First-principles data

According to DFT (PBEsol), Ba$_{8}$Mg intermetallic (I4/mmm) has a volume of the conventional unit cell (Z = 2) of 957.1 Å³. According to DFT (PBEsol), Ti4CN3 (P-3m1) has a volume of the conventional unit cell of 76.91 Å³, a number of formula units Z of 1 and a volume per atom of 9.614 Å³.